Computed values

| crystal | symmetry | functional | result |
|---|---|---|---|
| ThMn12-type TiBe12 | - | MS2 | volume of the conventional unit cell (Z = 2) 220.5 Å³; volume per atom 8.480 Å³ |
| Pb3I5Cl | P-1 | PBE | unit cell volume 1151 Å³; number of atoms in the cell 18; volume per atom 63.92 Å³ |
| In6N2AsPSb2 | Cm | MS1 | unit-cell volume 610.4 Å³; number of formula units Z 2 |
| Ta4V4GaGe3 | P2/m | HSE06 | cell volume V (Z = 1) 179.5 Å³ |